When tetragonal Co₂Fe₄Pd [I4mm, tetragonal] (-0.8% biaxial strain in the (110) plane) is calculated with DFT (r2SCAN), the (110) out-of-plane strain is 0.668 %.
When chalcopyrite N₂SiZn (+1% biaxial strain in the (110) plane) is calculated with hybrid DFT (HSE06), the (110) out-of-plane strain is -0.590 %.